LuZn₁₁ (Pm3̄m, No. 221), temperature: melting, phases: both; ab initio molecular dynamics (r²SCAN, at a learned potential's melting point); latent heat of fusion (AIMD) 164 kJ/mol; (V_liquid − V_solid)/V_solid at Tm 6.0 %; mass density of the liquid phase from first-principles molecular dynamics at the computed melting point 7.18 g/cm³; mean self-diffusion coefficient D of the liquid at the calculated melting temperature from ab initio molecular dynamics 1.5 10⁻⁵ cm²/s; electronic density of states at the Fermi energy, N(EF), in the molten state at the predicted melting temperature (ab initio MD) 0.31 per eV and atom; solid-phase volume Vs at the calculated Tm (AIMD) 16.25 A^3/atom
BaAg₂Ge₂ (I4/mmm, No. 139); ab initio molecular dynamics (r²SCAN, at a learned potential's melting point); latent heat of fusion (AIMD) 91.5 kJ/mol; (V_liquid − V_solid)/V_solid at Tm 10.1 %; solid-phase volume Vs at the calculated Tm (AIMD) 24.55 A^3/atom; mass density of the liquid phase from first-principles molecular dynamics at the computed melting point 6.12 g/cm³; mean self-diffusion coefficient D of the liquid at the calculated melting temperature from ab initio molecular dynamics 0.9 10⁻⁵ cm²/s; electronic density of states at the Fermi energy, N(EF), in the molten state at the predicted melting temperature (ab initio MD) 0.38 per eV and atom
Ca₅Ga₃ (I4/mcm, No. 140); ab initio molecular dynamics (r²SCAN, at a learned potential's melting point); latent heat of fusion (AIMD) 86.4 kJ/mol; (V_liquid − V_solid)/V_solid at Tm 4.0 %; solid-phase volume Vs at the calculated Tm (AIMD) 30.94 A^3/atom; mass density of the liquid phase from first-principles molecular dynamics at the computed melting point 2.64 g/cm³; mean self-diffusion coefficient D of the liquid at the calculated melting temperature from ab initio molecular dynamics 0.8 10⁻⁵ cm²/s; electronic density of states at the Fermi energy, N(EF), in the molten state at the predicted melting temperature (ab initio MD) 0.62 per eV and atom
Hf5Ge3 (P63/mcm); ab initio molecular dynamics (r²SCAN, at a learned potential's melting point); latent heat of fusion (AIMD) 320.8 kJ/mol; (V_liquid − V_solid)/V_solid at Tm 7.2 %; solid-phase volume Vs at the calculated Tm (AIMD) 20.74 A^3/atom; mass density of the liquid phase from first-principles molecular dynamics at the computed melting point 10.36 g/cm³; mean self-diffusion coefficient D of the liquid at the calculated melting temperature from ab initio molecular dynamics 2.0 10⁻⁵ cm²/s; electronic density of states at the Fermi energy, N(EF), in the molten state at the predicted melting temperature (ab initio MD) 0.79 per eV and atom
Y₂Ge₃ (Immm, No. 71); ab initio molecular dynamics (r²SCAN, at a learned potential's melting point); latent heat of fusion (AIMD) 105.0 kJ/mol; (V_liquid − V_solid)/V_solid at Tm 6.4 %; solid-phase volume Vs at the calculated Tm (AIMD) 24.04 A^3/atom; mass density of the liquid phase from first-principles molecular dynamics at the computed melting point 5.14 g/cm³; mean self-diffusion coefficient D of the liquid at the calculated melting temperature from ab initio molecular dynamics 1.9 10⁻⁵ cm²/s; electronic density of states at the Fermi energy, N(EF), in the molten state at the predicted melting temperature (ab initio MD) 0.51 per eV and atom
half-Heusler MgNiBi; ab initio molecular dynamics (r²SCAN, at a learned potential's melting point); latent heat of fusion (AIMD) 66.6 kJ/mol; (V_liquid − V_solid)/V_solid at Tm 8.0 %; solid-phase volume Vs at the calculated Tm (AIMD) 20.98 A^3/atom; mass density of the liquid phase from first-principles molecular dynamics at the computed melting point 7.13 g/cm³; electronic density of states at the Fermi energy, N(EF), in the molten state at the predicted melting temperature (ab initio MD) 0.56 per eV and atom
Sc3Cu4Ge4 (Immm); ab initio molecular dynamics (r²SCAN, at a learned potential's melting point); latent heat of fusion (AIMD) 351 kJ/mol; (V_liquid − V_solid)/V_solid at Tm 8.5 %; solid-phase volume Vs at the calculated Tm (AIMD) 17.04 A^3/atom; mass density of the liquid phase from first-principles molecular dynamics at the computed melting point 5.55 g/cm³; mean self-diffusion coefficient D of the liquid at the calculated melting temperature from ab initio molecular dynamics 2.3 10⁻⁵ cm²/s; electronic density of states at the Fermi energy, N(EF), in the molten state at the predicted melting temperature (ab initio MD) 0.49 per eV and atom
MgAu₃Al₅ (Imm2, No. 44), temperature: melting, phases: both; ab initio molecular dynamics (r²SCAN, at a learned potential's melting point); latent heat of fusion (AIMD) 224.1 kJ/mol; (V_liquid − V_solid)/V_solid at Tm 0.20 %; mass density of the liquid phase from first-principles molecular dynamics at the computed melting point 7.13 g/cm³; electronic density of states at the Fermi energy, N(EF), in the molten state at the predicted melting temperature (ab initio MD) 0.34 per eV and atom; solid-phase volume Vs at the calculated Tm (AIMD) 19.39 A^3/atom